According to r2SCAN, intermetallic YScAl (space group Cmcm) has a ⟨ε2^inter⟩ (800–2500 nm) of 25.
At the r2SCAN level, intermetallic YZrAu4 (space group P4/mmm) shows a ⟨ε2^inter⟩ (800–2500 nm) of 19.
At the r2SCAN level, intermetallic FeCo5In4 (space group P4/mmm) shows a ⟨ε2^inter⟩ (800–2500 nm) of 21.
At the r²SCAN+rVV10 level, La4RhPtTe2 (space group P2/m) shows a ⟨ε2^inter⟩ (800–2500 nm) of 12.
At the r2SCAN level, the strontium silver gold nitride Sr4AgAuN (space group Cmcm) shows a ⟨ε2^inter⟩ (800–2500 nm) of 18.
At the r2SCAN level, intermetallic YNi3Al9 (space group R32) shows a ⟨ε2^inter⟩ (800–2500 nm) of 18.
According to r2SCAN, intermetallic Zr3NiIr2Zn3 (space group P-62m) has a ⟨ε2^inter⟩ (800–2500 nm) of 45.
According to r2SCAN, Ti6MoRh5 (space group Cmmm) has a ⟨ε2^inter⟩ (800–2500 nm) of 30.